the study of adsorption in BEEF-vdW (on RPBE's structures) gives the (11-20) surface of SrPd2In [P63/mmc] (slab: large) a standard deviation of the oxygen adsorption energy over the BEEF-vdW ensemble of 0.38 eV.